DFT results

Compound  Space group  Method  Result
ZrTa2MoS8  #25  r²SCAN+D3(BJ)  cell volume V 238.4 Å³; number of formula units Z 1
IrPd3  #164  PET-OMat-S (machine-learned potential)  cell volume V 60.16 Å³; number of formula units Z 1
ZrRu5Ga4  P4/mmm  r2SCAN  cell volume V (Z = 1) 142.8 Å³
Th14Hf7TiO44  P1  r2SCAN  cell volume V 911.5 Å³; number of formula units Z 1
Gd4GaSbS9  #41  B3LYP  cell volume V (Z = 8) 2875 Å³
Zr6C2N  #136  r2SCAN  cell volume V (18 atoms) 302.7 Å³
CsSmCdSe3  #63  r²SCAN+rVV10  cell volume V (24 atoms) 763.4 Å³
LaScNi4In2  #187  r2SCAN  cell volume V (8 atoms) 141.8 Å³
TiIrCu  #63  HSEsol+SOC  cell volume V (12 atoms) 169.0 Å³
MgTlBi  #216  HSE06  cell volume V 361.5 Å³; number of formula units Z 4
InGaAl2O6  #146  MACE-MPA-0 (machine-learned potential)  cell volume V (hexagonal axes) 301.5 Å³; number of atoms in the cell 30
Pb2BiAsO6  #123  PBEsol  cell volume V 142.9 Å³; number of atoms in the cell 10
rock-salt GaN  Fm-3m  r2SCAN  cell volume V 75.34 Å³; number of atoms in the cell 8
Sc3In2Te6  #12  r²SCAN+rVV10  cell volume V (22 atoms) 677.6 Å³
δ′-dititanium nitride  -  PBEsol  cell volume V (12 atoms) 148.1 Å³; volume per atom 12.34 Å³
antiperovskite MgNi3C  -  r2SCAN  cell volume V 54.15 Å³; number of formula units Z 1; volume per atom 10.83 Å³
B2 WMo  Pm-3m  PBEsol  cell volume V 30.98 Å³; number of formula units Z 1
Li6MgMoO6F2  #71  r2SCAN  cell volume V (Z = 2) 277.4 Å³
ZnSnAsSb  Cc  PBEsol  cell volume V (16 atoms) 446.0 Å³
Cd2SeTe  P3m1  PBE+D3(BJ)  cell volume V 125.2 Å³; number of formula units Z 1
MgCdZn2S4  #121  PET-OMAD-S+D3(BJ) (machine-learned potential)  cell volume V 331.2 Å³; number of formula units Z 2; volume per atom 20.70 Å³
Y4COS2  #10  r2SCAN  cell volume V 145.0 Å³; number of formula units Z 1
ScNb2Pt6Ni3  #12  HSE06  cell volume V (24 atoms) 347.8 Å³; volume per atom 14.49 Å³
CuCdAlTe3  #8  PET-MAD-S 1.6 (machine-learned potential)  cell volume V (Z = 2) 357.4 Å³; volume per atom 29.78 Å³
InLiS  Pma2  rVV10  cell volume V (12 atoms) 265.1 Å³
Li2MnBr6  #148  r²SCAN+rVV10  cell volume V (hexagonal axes) 658.0 Å³; number of atoms in the cell 27
Ti4TaRu3Al2  #99  r2SCAN  cell volume V 152.8 Å³; number of formula units Z 1; volume per atom 15.28 Å³
CdZn3STe3  #8  PBEsol  cell volume V 433.7 Å³; number of formula units Z 2
Ta3Mn8Zn  #156  PBEsol  cell volume V 148.4 Å³; number of atoms in the cell 12
Ca2BVO6  #146  PBEsol  cell volume V (hexagonal axes, 30 atoms) 341.0 Å³
CdSnSe2  #12  r2SCAN  cell volume V (Z = 2) 199.9 Å³
Ta3Nb3CN2  P3  r2SCAN  cell volume V 121.9 Å³; number of formula units Z 1